IrSbSe (P2$_{1}$/c)
functional: r2SCAN
effective electron mass in the b direction: 0.42 m_0
m$_{e}$* (⊥ bc): 0.57 m_0
electron effective mass along c: 0.95 m_0